DFT results

Hg2Ge2Sb3P (C2); r2SCAN+rVV10; magnetic moment 0.00 Bohr magnetons per atom